Calculated properties

CN2NbZr2 (#44); DFT-PBEsol (remark: without LO-TO splitting); maximum zone-center phonon frequency (no LO-TO splitting) 632 cm^-1
GeHoRu (#62); DFT-r2SCAN; compression modulus 136 GPa
C6H12ClCuNO5 (#9); r2SCAN+rVV10; energy above the convex hull 194 meV atom⁻¹; cohesion energy 4.34 eV atom⁻¹; density 2.09 g/cm3
IrNiTa (#194); HISS; average volume per atom 13.7 Å3/atom
In3Ti12Zn (#123); DFT-r2SCAN; density of states at the Fermi level 0.62 per eV per atom
CaGe2Pt4 (#136), Ge(i)^{0}, supercell size: 28 atoms; DFT-r2SCAN; density of states within about 0.4 eV of the Fermi energy 0.362 states/eV per atom
HfTiAuN (Cmcm); DFT-r2SCAN; CIE 1976 lightness 77; a* coordinate in CIELAB color space 2; b* 2; CIE 1976 a,b chroma 3
K5Mo4Na3O16 (#1), V(O), Wyckoff position 1a (0.76, 0.05, 0.67); DD-RSH-CAM (remark: further charges may be stable); E(2+/0) - E_VBM 5.35 eV; E_CBM - E(2+/0) 3.10 eV; E(0/-) - E_VBM 7.64 eV; E_CBM - E(0/-) 0.81 eV